We ran r2SCAN with HSE06 band edges on N_{O} in In2O(PO4) in P-1 (2i site at (0.21, 0.18, 0.71)) and found that its transition level above valence band (0/-1) is 1.46 eV and its transition level below conduction band (0/-1) is 1.89 eV.
When CsSc(HPO4)2 in P2_1/c is calculated with r2SCAN + spin-orbit coupling, the valence spin splitting is 0.00 meV, the valence spin splitting coefficient α is 0.00 eV Å, the conduction spin splitting is 0.00 meV and the conduction spin splitting coefficient α is 0.00 eV Å.
When SrHfSi2O7 in P2_1/c is calculated with DFT-r2SCAN, the electron mass (at 15° from [101]) is 0.47 m_e, the electron mass (along [10−1]) is 0.49 m_e and the electron mass (along b) is 0.51 m_e.
We ran r2SCAN + spin-orbit coupling on Hg2GeSiP4 in I-4 and found that its valence spin splitting is 2 meV, its valence spin splitting coefficient α is 0.11 eV Å, its conduction spin splitting is 0.00 meV and its conduction spin splitting coefficient α is 0.14 eV Å.
We ran r2SCAN+rVV10 on LaYGeSe in R3m and found that its shear modulus is 40.3 GPa, its Young's modulus is 101 GPa, its Poisson ratio is 0.25, its density is 5.78 g/cm³, its hydrostatic bulk modulus is 67.0 GPa and its universal anisotropy index is 0.91.
We ran DFT-r2SCAN on MgMnPd2 in Pmma and found that its volume is 15.4 Å³ per atom.
When Be2Cd4SeTe5 in P3m1 is calculated with DFT-PBEsol, the lowest optical phonon at the zone centre (negative if imaginary) is 17.42 cm⁻¹, the mean lattice thermal conductivity at 300 K is 3.257 W/(m K) and the mean lattice thermal conductivity at 300 K with a single isotope of each element is 3.330 W/(m K).
We ran DFT-r2SCAN on HfAgAu2 in Pmmn and found that its reflectance (450 nm) is 49 %, its reflectance (550 nm) is 50 %, its reflectance (633 nm) is 58 % and its reflectance (650 nm) is 58 %.